Formula	Space group	Method	Remark	Average high-frequency dielectric constant	Polarization-averaged long-wavelength refractive index
SrHfIrAl	F-43m	DFT-PBEsol	doubtful	26.34	5.133
CdAl2SeTe3	P1	DFT-r2SCAN	-	6.680	2.585
KRb3Br4F4	Amm2	SG4	-	2.795	1.672